First-principles data

Crystal  Symmetry  Theory  Result
rhombohedral Gd3ScO6  R-3, rhombohedral  r2SCAN  maximum local spin magnetic moment μ_spin within a sphere 6.84 μ_B
LiVO(PO4)  P-1  r2SCAN+U  maximum local spin magnetic moment μ_spin within a sphere 0.74 μ_B
tetragonal LuCr2Si2  I4/mmm, tetragonal  r2SCAN  maximum local spin magnetic moment μ_spin within a sphere 2.74 μ_B
orthorhombic CaGdCuS3  Cmcm, orthorhombic  r2SCAN  maximum local spin magnetic moment μ_spin within a sphere 6.96 μ_B; average spin splitting in the highest 1 eV of occupied states 0.009 eV; splitting between spin-up and spin-down bands averaged over the bottom 1 eV of empty states 0.004 eV; stabilization energy of the best altermagnetic state over the best competing magnetic state 0.0 meV per magnetic atom
orthorhombic LiBiUS4  Imma, orthorhombic  r2SCAN+rVV10  maximum local spin magnetic moment μ_spin within a sphere 1.91 μ_B
CeCmCl5  P21/m  r2SCAN+U  maximum local spin magnetic moment μ_spin within a sphere 6.85 μ_B
monoclinic Nb3MoSe8  Pm, monoclinic  r2SCAN+rVV10  maximum local spin magnetic moment μ_spin within a sphere 0.50 μ_B
V3MoS6  P6322  r2SCAN  maximum local spin magnetic moment μ_spin within a sphere 0.69 μ_B; stabilization energy of the best altermagnetic state over the best competing magnetic state -17 meV per magnetic atom
orthorhombic RbBa2USe5  Immm, orthorhombic  r2SCAN+rVV10  maximum local spin magnetic moment μ_spin within a sphere 1.28 μ_B
monoclinic Tl3PbPu2Te6  C2/m, monoclinic  r2SCAN+rVV10  maximum local spin magnetic moment μ_spin within a sphere 4.80 μ_B
MgVPt6  P4/mmm  r2SCAN  maximum local spin magnetic moment μ_spin within a sphere 1.23 μ_B
tetragonal Zr5Co4Zn  P4/mmm, tetragonal  r2SCAN  maximum local spin magnetic moment μ_spin within a sphere 1.56 μ_B
Mn2FeV3(PO4)6  P1  r2SCAN+U  maximum local spin magnetic moment μ_spin within a sphere 4.32 μ_B
hexagonal GdHAt2  P63/mmc, hexagonal  r2SCAN+rVV10  maximum local spin magnetic moment μ_spin within a sphere 6.91 μ_B
monoclinic HfTi4Nb  P21/m, monoclinic  r2SCAN  maximum local spin magnetic moment μ_spin within a sphere 0.91 μ_B
monoclinic ZrTi4Co  C2/m, monoclinic  r2SCAN  maximum local spin magnetic moment μ_spin within a sphere 1.35 μ_B
triclinic NiSeO2  P1, triclinic  r2SCAN+U  maximum local spin magnetic moment μ_spin within a sphere 1.61 μ_B
tetragonal CoRhIr6  P4/mmm, tetragonal  r2SCAN  maximum local spin magnetic moment μ_spin within a sphere 2.04 μ_B
monoclinic Bi3MoO7  C2, monoclinic  r2SCAN+U  maximum local spin magnetic moment μ_spin within a sphere 0.48 μ_B; stabilization energy of the best altermagnetic state over the best competing magnetic state -25 meV per magnetic atom
tetragonal Fe4PdAl5  P4/mmm, tetragonal  r2SCAN  maximum local spin magnetic moment μ_spin within a sphere 2.21 μ_B
tetragonal BaCo2V2O8 (barium cobalt vanadate)  I41/acd, tetragonal  r2SCAN+U  maximum local spin magnetic moment μ_spin within a sphere 2.59 μ_B; average spin splitting in the highest 1 eV of occupied states 0.017 eV; splitting between spin-up and spin-down bands averaged over the bottom 1 eV of empty states 0.013 eV; stabilization energy of the best altermagnetic state over the best competing magnetic state 0.1 meV per magnetic atom
monoclinic La2NpPuN6  P21/c, monoclinic  r2SCAN  maximum local spin magnetic moment μ_spin within a sphere 1.92 μ_B; average spin splitting in the highest 1 eV of occupied states 0.025 eV; splitting between spin-up and spin-down bands averaged over the bottom 1 eV of empty states 0.043 eV; stabilization energy of the best altermagnetic state over the best competing magnetic state 0.2 meV per magnetic atom
Cs2Y2USe6  C2/m  r2SCAN+rVV10  maximum local spin magnetic moment μ_spin within a sphere 1.98 μ_B
alpha-VO(HPO4)·2H2O  -  r2SCAN+U+rVV10  maximum local spin magnetic moment μ_spin within a sphere 0.73 μ_B; stabilization energy of the best altermagnetic state over the best competing magnetic state -1.8 meV per magnetic atom